{"compound": "amorphous Si69Ba31 oxynitride with 50% N", "method": "r²SCAN+rVV10", "remark": "a learned potential made the glass", "vibrational entropy S_vib at 300 K [k_B per atom]": 2.08, "ZPVE [meV atom⁻¹]": 91.1}
{"compound": "amorphous Zr62Hf38 oxynitride with 38% N", "method": "r²SCAN+rVV10", "remark": "a learned potential made the glass", "vibrational entropy S_vib at 300 K [k_B per atom]": 2.37, "ZPVE [meV atom⁻¹]": 67.7}
{"compound": "amorphous Hf83Lu17 oxide", "method": "r²SCAN+rVV10", "remark": "a learned potential made the glass", "vibrational entropy S_vib at 300 K [k_B per atom]": 2.51, "ZPVE [meV atom⁻¹]": 66.0}
{"compound": "amorphous Si49Al22B21Zn8 oxide", "method": "r²SCAN+rVV10", "remark": "a learned potential made the glass", "vibrational entropy S_vib at 300 K [k_B per atom]": 1.77, "ZPVE [meV atom⁻¹]": 104}
{"compound": "amorphous Ni54Ti27Zr19", "method": "r²SCAN", "remark": "a learned potential made the glass", "vibrational entropy S_vib at 300 K [k_B per atom]": 3.91, "ZPVE [meV atom⁻¹]": 32.6}
{"compound": "amorphous Fe55P24Co21", "method": "r²SCAN", "remark": "a learned potential made the glass", "vibrational entropy S_vib at 300 K [k_B per atom]": 3.33, "ZPVE [meV atom⁻¹]": 41.1}
{"compound": "amorphous Ta62Nb23B8Pd7", "method": "r²SCAN", "remark": "a learned potential made the glass", "vibrational entropy S_vib at 300 K [k_B per atom]": 4.40, "ZPVE [meV atom⁻¹]": 30.3}
{"compound": "melt-quenched amorphous SiO2–GeO2–Al2O3 (62.2 mol% SiO2, 26.7 mol% GeO2, 11.1 mol% Al2O3)", "method": "r²SCAN+rVV10", "remark": "a learned potential made the glass", "vibrational entropy S_vib at 300 K [k_B per atom]": 1.89, "ZPVE [meV atom⁻¹]": 95.3}
{"compound": "amorphous Co67P18Ti10B5", "method": "r²SCAN", "remark": "a learned potential made the glass", "vibrational entropy S_vib at 300 K [k_B per atom]": 3.19, "ZPVE [meV atom⁻¹]": 44.0}
{"compound": "melt-quenched amorphous GeO2–TeO2 (22 mol% GeO2, 78 mol% TeO2)", "method": "r²SCAN+rVV10", "remark": "a learned potential made the glass", "vibrational entropy S_vib at 300 K [k_B per atom]": 2.74, "ZPVE [meV atom⁻¹]": 65.3}
{"compound": "melt-quenched amorphous Ta2O5–La2O3 (73 mol% Ta2O5, 27 mol% La2O3)", "method": "r²SCAN+rVV10", "remark": "a learned potential made the glass", "vibrational entropy S_vib at 300 K [k_B per atom]": 2.62, "ZPVE [meV atom⁻¹]": 67.4}
{"compound": "melt-quenched amorphous Hf0.52Sc0.24Si0.17Al0.07O0.74N0.74", "method": "r²SCAN+rVV10", "remark": "a learned potential made the glass", "vibrational entropy S_vib at 300 K [k_B per atom]": 2.18, "ZPVE [meV atom⁻¹]": 76.5}
{"compound": "melt-quenched amorphous Ta2O5–SiO2 (57.5 mol% Ta2O5, 42.5 mol% SiO2)", "method": "r²SCAN+rVV10", "remark": "a learned potential made the glass", "vibrational entropy S_vib at 300 K [k_B per atom]": 2.30, "ZPVE [meV atom⁻¹]": 79.6}
{"compound": "melt-quenched amorphous Ge35Sb8Se57 (at.%)", "method": "r²SCAN+rVV10", "remark": "a learned potential made the glass", "vibrational entropy S_vib at 300 K [k_B per atom]": 4.94, "ZPVE [meV atom⁻¹]": 25.9}
{"compound": "melt-quenched amorphous Al2O3–GeO2 (33.3 mol% Al2O3, 66.7 mol% GeO2)", "method": "r²SCAN+rVV10", "remark": "a learned potential made the glass", "vibrational entropy S_vib at 300 K [k_B per atom]": 1.92, "ZPVE [meV atom⁻¹]": 84.5}
{"compound": "amorphous Ta62Si38 oxide", "method": "r²SCAN+rVV10", "remark": "a learned potential made the glass", "vibrational entropy S_vib at 300 K [k_B per atom]": 2.19, "ZPVE [meV atom⁻¹]": 83.2}
{"compound": "melt-quenched amorphous Ge46Te41Se13 (at.%)", "method": "r²SCAN+rVV10", "remark": "a learned potential made the glass", "vibrational entropy S_vib at 300 K [k_B per atom]": 5.36, "ZPVE [meV atom⁻¹]": 22.0}
{"compound": "melt-quenched amorphous Ta2O5–TiO2–Bi2O3 (35.7 mol% Ta2O5, 57.1 mol% TiO2, 7.1 mol% Bi2O3)", "method": "r²SCAN+rVV10", "remark": "a learned potential made the glass", "vibrational entropy S_vib at 300 K [k_B per atom]": 2.38, "ZPVE [meV atom⁻¹]": 71.2}
{"compound": "melt-quenched amorphous Ta2O5–WO3–BaO–TiO2 (19.8 mol% Ta2O5, 37.1 mol% WO3, 22.8 mol% BaO, 20.4 mol% TiO2)", "method": "r²SCAN+rVV10", "remark": "a learned potential made the glass", "vibrational entropy S_vib at 300 K [k_B per atom]": 2.68, "ZPVE [meV atom⁻¹]": 70.4}
{"compound": "melt-quenched amorphous Si0.7Zr0.21B0.09O1.52N0.29", "method": "r²SCAN+rVV10", "remark": "a learned potential made the glass", "vibrational entropy S_vib at 300 K [k_B per atom]": 1.72, "ZPVE [meV atom⁻¹]": 100}
{"compound": "melt-quenched amorphous Hf0.83Al0.17O1.77N0.09", "method": "r²SCAN+rVV10", "remark": "a learned potential made the glass", "vibrational entropy S_vib at 300 K [k_B per atom]": 2.32, "ZPVE [meV atom⁻¹]": 71.0}
{"compound": "melt-quenched amorphous Hf0.6Al0.4O0.88N0.61", "method": "r²SCAN+rVV10", "remark": "a learned potential made the glass", "vibrational entropy S_vib at 300 K [k_B per atom]": 2.15, "ZPVE [meV atom⁻¹]": 76.6}
{"compound": "melt-quenched amorphous Si5Te32Se63 (at.%)", "method": "r²SCAN+rVV10", "remark": "a learned potential made the glass", "vibrational entropy S_vib at 300 K [k_B per atom]": 5.51, "ZPVE [meV atom⁻¹]": 23.2}
{"compound": "a-Fe75P15C10 (at.%)", "method": "r²SCAN", "remark": "a learned potential made the glass", "vibrational entropy S_vib at 300 K [k_B per atom]": 3.16, "ZPVE [meV atom⁻¹]": 45.7}
{"compound": "melt-quenched amorphous ZnO-In2O3 (molar ratio 78:22)", "method": "r²SCAN+rVV10", "remark": "a learned potential made the glass", "vibrational entropy S_vib at 300 K [k_B per atom]": 2.83, "ZPVE [meV atom⁻¹]": 57.8}
{"compound": "amorphous Ge17As10Te73", "method": "r²SCAN+rVV10", "remark": "a learned potential made the glass", "vibrational entropy S_vib at 300 K [k_B per atom]": 5.81, "ZPVE [meV atom⁻¹]": 19.5}
{"compound": "a-Co70Hf18Al12 (at.%)", "method": "r²SCAN", "remark": "a learned potential made the glass", "vibrational entropy S_vib at 300 K [k_B per atom]": 3.82, "ZPVE [meV atom⁻¹]": 34.6}
{"compound": "melt-quenched amorphous C85H5Si10 (2.803 g/cc)", "method": "r²SCAN+rVV10", "remark": "a learned potential made the glass", "vibrational entropy S_vib at 300 K [k_B per atom]": 0.676, "ZPVE [meV atom⁻¹]": 160}
{"compound": "melt-quenched amorphous SiO2–Al2O3–CaO (69.5 mol% SiO2, 19.8 mol% Al2O3, 10.8 mol% CaO)", "method": "r²SCAN+rVV10", "remark": "a learned potential made the glass", "vibrational entropy S_vib at 300 K [k_B per atom]": 1.76, "ZPVE [meV atom⁻¹]": 97.4}
{"compound": "melt-quenched amorphous In2O3–ZnO–SnO2–GeO2 (17.6 mol% In2O3, 34.1 mol% ZnO, 31.8 mol% SnO2, 16.5 mol% GeO2)", "method": "r²SCAN+rVV10", "remark": "a learned potential made the glass", "vibrational entropy S_vib at 300 K [k_B per atom]": 2.57, "ZPVE [meV atom⁻¹]": 65.0}
{"compound": "melt-quenched amorphous Si0.75B0.25O0.5N0.92", "method": "r²SCAN+rVV10", "remark": "a learned potential made the glass", "vibrational entropy S_vib at 300 K [k_B per atom]": 1.29, "ZPVE [meV atom⁻¹]": 116}
{"compound": "melt-quenched amorphous Ag21Sb7S72 (at.%)", "method": "r²SCAN+rVV10", "remark": "a learned potential made the glass", "vibrational entropy S_vib at 300 K [k_B per atom]": 4.39, "ZPVE [meV atom⁻¹]": 35.3}